DFT results

Formula; Space group; Method; Volume of the conventional unit cell [Å³]; Number of atoms in the cell
cubic rubidium hexafluoronickelate(IV); Fm-3m, No. 225; MACE-MPA-0 (machine-learned potential); 659.5; 36
cubic Ti-Ru-Zn compound TiRuZn4; F-43m, No. 216; DFT-r2SCAN; 325.4; 24